Simulation summary

formula  symmetry  theory  result
CoI₃  R3̄, rhombohedral  vdW-DF-cx  volume of the conventional unit cell (hexagonal axes, 24 atoms) 712.9 Å³
W₂Ta  Fd3̄m, cubic  MACE-MPA-0 (machine-learned potential)  cell volume 417.1 Å³; number of atoms in the cell 24; volume per atom 17.38 Å³
alpha-BiLi  -  MACE-MPA-0 (machine-learned potential)  unit cell volume 48.17 Å³; number of atoms in the cell 2
cubic perovskite SZO  -  MACE-MPA-0 (machine-learned potential)  unit cell volume 73.90 Å³; number of formula units Z 1